Computed values

DFT (r2SCAN) predicts that ScZr3Sb2 (I4mm, tetragonal) has an enthalpy of formation of -0.79 eV per atom.
r2SCAN+rVV10 with HSE06 band edges gives the PtTe2/monolayer GeS contact (remark: this method failed a lab check: a barrier's change between two contacts, against spectra) an n-SBH of 1.16 eV and a p-SBH of 1.24 eV.
r2SCAN+rVV10 with HSE06 band edges predicts that Ag on the Sn site (AgSn) in Ag2SnSe3 (Imm2, orthorhombic) (in the growth that favours it most) has a defect formation energy of the +1 charge state for E_F at the valence band edge of 2.08 eV, a defect formation energy of the 0 charge state for E_F at the valence band edge of 1.51 eV, a defect formation energy of the -1 charge state for E_F at the valence band edge of 1.92 eV and a defect formation energy of the -2 charge state for E_F at the valence band edge of 2.05 eV.
r2SCAN+rVV10 gives La3SnSb2 (Immm, orthorhombic) a bare conduction-electron plasma energy E_p of 3.06 eV, a smallest eigenvalue of the unscreened plasma frequency tensor of 2.47 eV, an energy of the lowest plasmon mode of 13.47 eV, an absorptance averaged over the solar spectrum in the opaque limit of 60 %, a daylight transmittance of a 10 nm film of 45 % and a hyperbolic window width of 0.00 eV.